formula & space group & functional & result \\
\hline
Mg3ZnS3Se & P3m1 & GGA-PBEsol & average volume per atom 22.5 Å³/atom \\
monolayer WTe$_{2}$ stacked on monolayer PbI$_{2}$ & - & r²SCAN+rVV10 & interlayer adhesion energy 11.65 meV Å⁻²; vdW gap width 3.872 Å \\